First-principles data

According to r2SCAN meta-GGA, a (100)-oriented CuGa2LiTe4 surface in I-4, no. 82 has a ΔE_ads of undissociated CO2 at the r²SCAN level of -0.44 eV.